Calculated properties

## Cd4Pb2Se5Te [P3m1], at 0.5 GPa
r²SCAN0 results
computed smallest direct gap: 1.796 eV

## SnCu2Ca2 [C2/c]
r2SCAN meta-GGA results
nearest neighbours (Cu–Cu): 2.45 Å
nearest neighbours (Cu–Sn): 2.72 Å
nearest neighbours (Ca–Cu): 3.06 Å